cubic perovskite RbHgF3 (space group Pm-3m) | r2SCAN meta-GGA | volume of the conventional unit cell 93.55 Å³ | number of formula units Z 1